Computed values

Q: What does r2SCAN+rVV10 give for (NO2)BF4 in P2_1/c?
A: The pressure derivative of the band gap is 72.2 meV/GPa, the calculated volume deformation potential of the band gap aV is -1.42 eV, the calculated direct-gap volume deformation potential aV is -1.41 eV and the bulk modulus B is 19.7 GPa.

Task: estimate the r²SCAN result for Ca3MgO4 in Pmmm.
Answer: pressure derivative of the band gap -4.5 meV/GPa, calculated volume deformation potential of the band gap aV 0.57 eV, calculated direct-gap volume deformation potential aV 0.42 eV and bulk modulus B 125 GPa

Task: estimate the r²SCAN result for LiDyP4O12 in C2/c (remark: 4f levels left out).
Answer: pressure derivative of the band gap 58.6 meV/GPa, calculated volume deformation potential of the band gap aV -3.52 eV, calculated direct-gap volume deformation potential aV -3.58 eV and bulk modulus B 60.1 GPa

Q: What does r²SCAN give for Pb2TmSbO6 in R-3 (remark: 4f levels left out)?
A: The pressure derivative of the band gap is 3.4 meV/GPa, the calculated volume deformation potential of the band gap aV is -0.46 eV, the calculated direct-gap volume deformation potential aV is -0.46 eV and the bulk modulus B is 136 GPa.